Computed values

r2SCAN predicts that Pt₂AuGa₄ in C2/m, no. 12 has an optical dielectric constant (real part, 633 nm) of -8.5 and an imaginary relative permittivity (2nk) at 633 nm of 9.7.

r2SCAN gives Sr₂Ag₂Au in C2/m, no. 12 an optical dielectric constant (real part, 633 nm) of -5.0 and an imaginary relative permittivity (2nk) at 633 nm of 11.

r2SCAN gives Ca₂Cu₃AuGa₄ in P4̄m2, no. 115 an optical dielectric constant (real part, 633 nm) of -18 and an imaginary relative permittivity (2nk) at 633 nm of 15.

r2SCAN gives Ca₂Cu₇Zn₃ in P2/m, no. 10 an optical dielectric constant (real part, 633 nm) of -15 and an imaginary relative permittivity (2nk) at 633 nm of 6.3.